La$_{6}$Ni$_{4}$N$_{6}$SbP$_{3}$ (Amm2) / r2SCAN / unit-cell volume (Z = 2) 649.2 Å³ / volume per atom 16.23 Å³
Sc$_{3}$ReO (C2/m) / r2SCAN / unit-cell volume (Z = 4) 324.2 Å³ / volume per atom 16.21 Å³
TlTiTaO$_{6}$ (P2$_{1}$/c) / r²SCAN+U / unit-cell volume (Z = 4) 432.0 Å³
Sc$_{2}$MoAl$_{3}$ (R$\bar{3}$m) / r2SCAN / unit-cell volume (hexagonal axes, 18 atoms) 325.6 Å³ / volume per atom 18.09 Å³
zircon-type ScAsO$_{4}$ / PBE / unit-cell volume 287.7 Å³ / number of atoms in the cell 24
Cs$_{3}$FeF$_{6}$ (Fm$\bar{3}$m) / r²SCAN+U / unit-cell volume (40 atoms) 851.6 Å³
BaV$_{2}$F$_{6}$ (P$\bar{3}$1m) / HSE06 (remark: not the ground state) / unit-cell volume (Z = 1) 147.4 Å³
K4OsO4 (I4/m) / r2SCAN / unit-cell volume 326.0 Å³ / number of atoms in the cell 18